Task: estimate the perturbation theory (r2SCAN) result for Li2Ca2Se3 in R-3m (temperature: 300, bands: hse06, carriers: holes, doping: 19).
Answer: high-frequency dielectric constant used as input to AMSET 4.7